Q: What does r2SCAN+rVV10 give for C4H4N2O2 (space group Pbca)?
A: The nearest-neighbour H–O distance is 0.98 Å, the nearest-neighbour C–H distance is 1.10 Å and the nearest-neighbour C–N distance is 1.15 Å.

Q: What does DFT (r2SCAN) give for CoNiZn2 (space group Cmmm)?
A: The nearest-neighbour Co–Zn distance is 2.53 Å and the nearest-neighbour Ni–Zn distance is 2.53 Å.

Q: What does DFT (r2SCAN) give for orthorhombic LaGaOS₂ (space group Pbcm)?
A: The nearest-neighbour Ga–O distance is 1.89 Å, the nearest-neighbour Ga–S distance is 2.21 Å and the nearest-neighbour La–O distance is 2.52 Å.

Q: What does r2SCAN+rVV10 give for C18H20Ag2N4O6S2 (space group P-1)?
A: The nearest-neighbour Ag–N distance is 2.17 Å.

Q: What does DFT (r2SCAN) give for rhombohedral La₂Pt₁₅Au₂ (space group R-3m)?
A: The first-neighbor distance r(Pt–Pt) is 2.66 Å, the first-neighbor distance r(Au–Au) is 2.75 Å and the nearest-neighbour La–Au distance is 3.19 Å.

Task: estimate the DFT (r2SCAN) result for orthorhombic LaPtZn₂Ga (space group Imm2).
Answer: nearest-neighbour Pt–Zn distance 2.51 Å, nearest-neighbour Pt–Ga distance 2.55 Å, first-neighbor distance r(Zn–Zn) 2.55 Å and nearest-neighbour La–Pt distance 3.27 Å

Q: What does DFT (r2SCAN) give for trigonal PdGeIrO₆ (space group P-31c)?
A: The nearest-neighbour Ge–O distance is 1.89 Å, the nearest-neighbour Ir–O distance is 1.95 Å and the nearest-neighbour Pd–O distance is 2.09 Å.

Task: estimate the r2SCAN+rVV10 result for orthorhombic Sm₂Te₃ (space group Pnma).
Answer: nearest-neighbour Sm–Te distance 3.14 Å

Q: What does DFT (r2SCAN) give for cubic SrSc₂O₄ (space group Fd-3m)?
A: The nearest-neighbour Sc–O distance is 2.14 Å and the nearest-neighbour Sr–O distance is 2.33 Å.

Task: estimate the DFT (r2SCAN) result for monoclinic TbErAc₂O₆ (space group P2₁/c).
Answer: nearest-neighbour Er–O distance 2.23 Å, nearest-neighbour Tb–O distance 2.27 Å and nearest-neighbour Ac–O distance 2.47 Å

Task: estimate the DFT (r2SCAN) result for rhombohedral Rb₃(B₁₂H₁₂)Br (space group R-3m).
Answer: nearest-neighbour B–H distance 1.19 Å, nearest-neighbour Rb–H distance 2.97 Å and nearest-neighbour H–Br distance 3.32 Å

Q: What does r2SCAN+rVV10 give for tetragonal LiAuGa₂Te₄ (space group I-4)?
A: The nearest-neighbour Ga–Te distance is 2.63 Å, the nearest-neighbour Li–Te distance is 2.70 Å and the nearest-neighbour Au–Te distance is 2.73 Å.

Task: estimate the DFT (r2SCAN) result for orthorhombic Bi₂O₃ (space group Fdd2).
Answer: nearest-neighbour Bi–O distance 2.19 Å

Task: estimate the DFT (r2SCAN) result for tetragonal RhCu₂Au (space group I4/mmm).
Answer: nearest-neighbour Cu–Au distance 2.63 Å and nearest-neighbour Rh–Cu distance 2.63 Å

Task: estimate the r2SCAN+rVV10 result for monoclinic La₆BiAs₂Se₃ (space group C2/m).
Answer: nearest-neighbour La–Se distance 3.03 Å, nearest-neighbour La–As distance 3.04 Å and nearest-neighbour La–Bi distance 3.19 Å

Task: estimate the DFT (r2SCAN) result for hexagonal Hf₂CuAl₃ (space group P6₃/mmc).
Answer: nearest-neighbour Cu–Al distance 2.56 Å and first-neighbor distance r(Hf–Hf) 3.00 Å

Task: estimate the r2SCAN+U result for monoclinic Na₂VO(P₂O₇) (space group P2₁/c).
Answer: nearest-neighbour P–O distance 1.50 Å, nearest-neighbour V–O distance 1.62 Å and nearest-neighbour Na–O distance 2.28 Å

Task: estimate the r2SCAN+rVV10 result for tetragonal CsRb₂VSe₄ (space group I-42m).
Answer: nearest-neighbour V–Se distance 2.29 Å, nearest-neighbour Rb–Se distance 3.33 Å and nearest-neighbour Cs–Se distance 3.47 Å

Q: What does DFT (r2SCAN) give for monoclinic CuAgAu₃ (space group C2/m)?
A: The first-neighbor distance r(Au–Au) is 2.72 Å, the nearest-neighbour Cu–Au distance is 2.72 Å and the nearest-neighbour Ag–Au distance is 2.81 Å.

Q: What does DFT (r2SCAN) give for orthorhombic Na₂CaLaF₈ (space group Pmmm)?
A: The nearest-neighbour Ca–F distance is 2.34 Å, the nearest-neighbour La–F distance is 2.41 Å and the nearest-neighbour Na–F distance is 2.41 Å.

Task: estimate the DFT (r2SCAN) result for magnetoplumbite-type SrGa₁₂O₁₉.
Answer: nearest-neighbour Ga–O distance 1.83 Å and nearest-neighbour Sr–O distance 2.80 Å

Task: estimate the r2SCAN+rVV10 result for orthorhombic MoP₂O₈ (space group P2₁2₁2).
Answer: nearest-neighbour P–O distance 1.48 Å and nearest-neighbour Mo–O distance 1.68 Å

Task: estimate the DFT (r2SCAN) result for hexagonal Ba₃MgPt₂O₉ (space group P6₃/mmc).
Answer: nearest-neighbour Pt–O distance 1.95 Å, nearest-neighbour Mg–O distance 2.06 Å and nearest-neighbour Ba–O distance 2.89 Å

Task: estimate the DFT (r2SCAN) result for tetragonal double perovskite Sr₂CdWO₆ (space group I4/m).
Answer: nearest-neighbour W–O distance 1.92 Å, nearest-neighbour Cd–O distance 2.24 Å and nearest-neighbour Sr–O distance 2.58 Å

Q: What does DFT (r2SCAN) give for orthorhombic Sr₂BiZnO₅ (space group Cmc2₁)?
A: The nearest-neighbour Zn–O distance is 1.93 Å, the nearest-neighbour Bi–O distance is 2.23 Å and the nearest-neighbour Sr–O distance is 2.48 Å.

Q: What does DFT (r2SCAN) give for tetragonal Pb₅Ga₃F₁₉ (space group I4cm)?
A: The nearest-neighbour Ga–F distance is 1.86 Å and the nearest-neighbour Pb–F distance is 2.34 Å.

Q: What does DFT (r2SCAN) give for orthorhombic Gd₃Cu₄Ge₄ (space group Immm)?
A: The nearest-neighbour Cu–Ge distance is 2.48 Å and the nearest-neighbour Gd–Ge distance is 2.95 Å.

Task: estimate the DFT (r2SCAN) result for trigonal Cs₂Na₁₂S₇ (space group P-3).
Answer: nearest-neighbour Na–S distance 2.69 Å and nearest-neighbour Cs–S distance 3.61 Å

Q: What does r2SCAN+rVV10 give for trigonal TlHgNbBr₆ (space group P-31c)?
A: The nearest-neighbour Nb–Br distance is 2.54 Å, the nearest-neighbour Tl–Br distance is 3.25 Å and the nearest-neighbour Hg–Br distance is 3.31 Å.

Task: estimate the DFT (r2SCAN) result for TaPt2Cu2 (space group C2/m).
Answer: first-neighbor distance r(Cu–Cu) 2.63 Å and nearest-neighbour Ta–Pt distance 2.66 Å

Task: estimate the DFT (r2SCAN) result for La3RhSn2 (space group Pnma).
Answer: nearest-neighbour Rh–Sn distance 2.85 Å, nearest-neighbour La–Rh distance 2.86 Å and nearest-neighbour La–Sn distance 3.22 Å

Q: What does DFT (r2SCAN) give for CePSe (space group C2/m)?
A: The first-neighbor distance r(P–P) is 2.24 Å and the nearest-neighbour Ce–Se distance is 2.94 Å.